First-principles data

formula; space group; case; method; remark; surface semilocal ionisation energy [eV]; surface semilocal electron affinity [eV]
Bi₃O₂Se₃; No. 139; (001) slab; r2SCAN+rVV10; -; 5.07; 4.48
AlYCaO₄; No. 107; (100) slab; r2SCAN meta-GGA; about 0.7 eV more on a face of like energy; 5.04; 0.95
SrGeO₃; No. 19; (001) slab, atoms: as cut; r2SCAN meta-GGA; -; 6.23; 1.93
Al₄Tl₈Si₂Te₃Se₁₁; No. 1; (011̄) slab; r2SCAN+rVV10; -; 4.53; 2.94
GaPHCl; No. 164; (0001) slab; r2SCAN+rVV10; -; 7.80; 5.59
VNbO₅; No. 85; (001) slab; r2SCAN+rVV10; -; 9.05; 6.76